Calculated properties

When NH$_4$Ni(HCO$_2$)Cl$_2$ in C2/c, monoclinic is calculated with r²SCAN+U+rVV10, the total spin moment is 2.00 μB per formula unit.
We ran HSE06+D3 on ilmenite-type SnTiO$_3$ and found that its net magnetic moment per f.u. is 0.00 Bohr magnetons.
We ran HSE06 on AgAuF$_4$ (silver tetrafluoroaurate) in I4/mcm, tetragonal and found that its magnetic moment is 0.00 μB per formula unit.
When CePd2Zn3 in P6/mmm is calculated with MS-B86bl, the total spin moment is 1.18 μB/formula unit.